Calculated properties

PdHf2(112) (I4/mcm); r²SCAN; work function 4.13 eV
MoTa7(100) (I4/mmm), film 4.6 angstroms in thickness; HSE; work function 4.66 eV
Pt3Ta(021) (Pmmn); r²SCAN; work function 5.10 eV
InSb2Te4, atomically thin sheet, bilayer, 180° twist, Te on top of Te; r2SCAN+D3(BJ); work function 4.61 eV
CsPtGa2 (R-3m), (0001) surface; r2SCAN+rVV10; work function 1.72 eV
NiCo4Fe(11-20) (P3m1), film 6.1 angstroms in thickness; GGA-PBEsol; work function 4.51 eV
Mg2Hg (Pnma), (210) surface; r2SCAN+rVV10; work function 3.96 eV
Re3B (R-3c), (10-14) surface; r²SCAN; work function 4.66 eV
Hf2Ni2Ga (P4/mbm), (100) surface, 10.3 Å film; r2SCAN-L; work function 3.72 eV
In2Pd4LaSr(10-11) (P-6m2), terminated by Pd over Pd; r²SCAN; work function 4.10 eV
Al3NiNb2(0001) (P6_3/mmc), terminated by Nb over Ni; r²SCAN; work function 3.68 eV
SnCuNi2(111) (Fm-3m), terminated by Cu over Ni; r²SCAN; work function 4.37 eV
L21 GaFeCo2(111), terminated by half a plane of Co over Ga; r²SCAN; work function 4.33 eV
CuBaH(0001) (P6_3/mmc); r²SCAN; work function 2.25 eV
SnIn4Ca3(130) (Cmcm); r2SCAN+rVV10; work function 3.72 eV
CeCoAl4 (Pmma), (101) surface; r²SCAN; work function 3.36 eV
Ir19Mg10B16(100) (I-43m), terminated by half a plane of B over 2 B and 2 Ir; r²SCAN; work function 4.71 eV
In4Zn12MgLi12Ge16(110) (I-43m); r²SCAN; work function 4.28 eV
SnGaTe (R-3m), atomically thin sheet, layer count 1; vdW-DF-cx; work function 4.34 eV
Zr8N5 (C2/m), (023) surface; r²SCAN; work function 3.27 eV
CsCl-type ReTi(210); r²SCAN; work function 4.09 eV
Pt4Cu (I4/m), (110) surface, 12.9 Å film; DFT-LDA; work function 5.49 eV
Bi5TiLa3(10-11) (P6_3/mcm), terminated by half a plane of TiBi2 over La; r2SCAN+rVV10; work function 3.91 eV
RhSr2, (111) thin film, around 8 angstroms thick, outermost strontium swapped out for calcium; WC; work function 2.65 eV
Cd2Zn (Fm-3m), (111) surface; r²SCAN; work function 3.93 eV
NbHfC2(10-14) (R-3m), terminated by NbHfC2 over NbHfC2; r²SCAN; work function 3.57 eV
Ti2HfSi6(103) (Cmcm); r²SCAN; work function 4.22 eV
Ga4Zn3PdSr2(001) (P-4m2), terminated by Sr over Ga; r²SCAN; work function 2.37 eV
SnNi2Pr2(011) (Immm), terminated by PrNi over Sn; r²SCAN; work function 2.55 eV
Ga3Mn4Ge(201) (P4/mmm); r²SCAN; work function 4.46 eV
Ti5AuN4(0001) (P6_3/mmc); GGA-PBEsol; work function 4.11 eV
Bi3Te4 (R-3m), (10-11) surface, ending in Te over Bi, Te and Bi; r2SCAN+rVV10; work function 4.55 eV